formula  space group  system  method  magnetic-ion contribution to the states at the poorer edge of the DMFT gap (0 if there is no gap or a wide band sets it) [%]  electronic heat capacity coefficient by DMFT [mJ/(mol K²)]
Ti6C2N  P42/mnm  -  r2SCAN+DMFT at 600 K with a fixed double counting  0.00  15.3
ZnTi₅N₆  C2/m  -  PBEsol+DMFT at 600 K with a fixed double counting  0.00  12.8
Zr₃Fe₃BeSi₂  P6̄2m  double counting: fixed, bands: pbesol, kelvin: 600  PBEsol+DMFT at 600 K with a fixed double counting  0.00  40.5
Sc₃NiAs₂  Pnma  -  PBEsol+DMFT at 600 K with a fixed double counting  0.00  11.28
Hf₃Fe₂Si₃  Cmcm  double counting: fixed, bands: pbesol, kelvin: 600  PBEsol+DMFT at 600 K with a fixed double counting  0.00  18.56
Ti₄CN  P2₁/c  -  r2SCAN+DMFT at 600 K with a fixed double counting  0.00  8.76
Ti₂Ge₃  Cmce  -  PBEsol+DMFT at 600 K with a fixed double counting  0.00  7.05
V11Mn8Al5  C2/m  -  r2SCAN+DMFT at 600 K with a fixed double counting  0.00  158